Computed values

| Crystal | Symmetry | Method | Result |
|---|---|---|---|
| Tl2BaNbBr8 | P2/m | r²SCAN+rVV10 | spacing between the uppermost valence band and the next one of like spin 0.69 eV |
| BaCoTeO5 | C2/c | r²SCAN+U | spacing between the uppermost valence band and the next one of like spin 0.00 eV |
| MgMnGeO4 | Imma | r²SCAN+U | spacing between the uppermost valence band and the next one of like spin 0.00 eV |
| Na2PuSnCl8 | P2/m | r²SCAN+rVV10 | spacing between the uppermost valence band and the next one of like spin 0.14 eV |
| Mn3Fe2V(PO4)6 | P1 | r²SCAN+U | spacing between the uppermost valence band and the next one of like spin 0.04 eV; absolute energy difference between the majority- and minority-spin VBMs 0.28 eV |
| Fr2AuCl4 | P4/mmm | r²SCAN+rVV10 | spacing between the uppermost valence band and the next one of like spin 1.51 eV |
| Bi3Mn2O7 | Cm | r²SCAN+U | spacing between the uppermost valence band and the next one of like spin 0.37 eV |
| NaCrSnSe4 | Pm | r²SCAN+rVV10 | spacing between the uppermost valence band and the next one of like spin 0.01 eV |
| molybdenum(V) oxide | Pmmn | r²SCAN+U+rVV10 | spacing between the uppermost valence band and the next one of like spin 0.00 eV |
| cesium tetrafluoromanganate(II) | I4/mmm | r²SCAN+U | spacing between the uppermost valence band and the next one of like spin 0.39 eV |
| Rb3PuF7 | Cm | r2SCAN meta-GGA | spacing between the uppermost valence band and the next one of like spin 0.00 eV; absolute energy difference between the majority- and minority-spin VBMs 1.89 eV |
| VF2 | P42/mnm | r²SCAN+U | spacing between the uppermost valence band and the next one of like spin 0.19 eV |
| Ni2FeSbO6 | R3 | r²SCAN+U | spacing between the uppermost valence band and the next one of like spin 0.00 eV |
| Gd4GaSbS9 | Aea2 | r2SCAN meta-GGA | spacing between the uppermost valence band and the next one of like spin 0.00 eV |
| Li2Cr(AsO4)(CO3) | P21/m | r²SCAN+U | spacing between the uppermost valence band and the next one of like spin 0.01 eV |
| Li2Cu2IrO6 | C2/m | r2SCAN meta-GGA | spacing between the uppermost valence band and the next one of like spin 0.12 eV |